DFT results

According to PBEsol, FeCoB₂ (space group I-4m2) has a volume of the conventional unit cell (Z = 4) of 123.3 Å³.
According to SevenNet-0 (machine-learned potential), ordered Ga₀.₅Al₀.₅As (space group P3m1) has a volume of the conventional unit cell of 284.3 Å³ and a number of atoms in the cell of 12.
At the r2SCAN+rVV10 level, MgSn₂Se₄ (space group C2/m) shows a volume of the conventional unit cell of 350.4 Å³ and a number of formula units Z of 2.
At the PET-OMat-S (machine-learned potential) level, Nb₃VAu₂ (space group Amm2) shows a volume of the conventional unit cell (12 atoms) of 206.2 Å³ and a volume per atom of 17.19 Å³.
At the HSE06 level, GaAlO3 (space group P21/m) shows a volume of the conventional unit cell of 106.5 Å³ and a number of atoms in the cell of 10.
At the HSE06 level, Rb₄IrO₄ (space group C2/m) shows a volume of the conventional unit cell (18 atoms) of 394.4 Å³.
At the r²SCAN level, Zn4TiGe2SiN8 (space group P2) shows a volume of the conventional unit cell of 179.8 Å³ and a number of formula units Z of 1.
According to BLYP, BaZn (space group Pm-3m) (remark: doubtful: it relaxed to a cell whose proportions differ from the given one's by over 8%) has a volume of the conventional unit cell of 64.08 Å³ and a number of formula units Z of 1.
According to r²SCAN, Ba₃(BO₃)₂ (space group R-3c) has a volume of the conventional unit cell (hexagonal axes, Z = 6) of 1061 Å³ and a volume per atom of 16.07 Å³.
At the PET-MAD-S 1.6 (machine-learned potential) level, InN shows a volume of the conventional unit cell (4 atoms) of 62.18 Å³.
According to MACE-MPA-0 (machine-learned potential), FeCoP (space group Amm2) has a volume of the conventional unit cell of 194.7 Å³ and a number of atoms in the cell of 18.
At the r2SCAN+rVV10 level, CsNa₅Te₃ (space group Cmcm) shows a volume of the conventional unit cell of 1201 Å³, a number of formula units Z of 4 and a volume per atom of 33.37 Å³.
At the PBEsol level, zavaritskite (BiOF) (space group P4/nmm) shows a volume of the conventional unit cell (Z = 2) of 86.04 Å³.
At the r2SCAN+rVV10 level, ZnMoF₆ (space group R-3) shows a volume of the conventional unit cell (hexagonal axes) of 300.4 Å³ and a number of atoms in the cell of 24.
At the r2SCAN+rVV10 level, ZnHBr (space group P2₁2₁2₁) shows a volume of the conventional unit cell of 231.6 Å³, a number of formula units Z of 4 and a volume per atom of 19.30 Å³.
At the PET-OMat-S (machine-learned potential) level, ZrMnC (space group I-4m2) shows a volume of the conventional unit cell of 167.0 Å³, a number of formula units Z of 4 and a volume per atom of 13.91 Å³.